DFT results

r2SCAN run on Zr7Co2Au2 (Imm2, no. 44) finished: net magnetic moment per f.u. = 0.00 μ_B
PBE+U run on Na2NiO2 (P-3m1) (remark: another spin order may be lower) finished: net magnetic moment per f.u. = 1.47 μ_B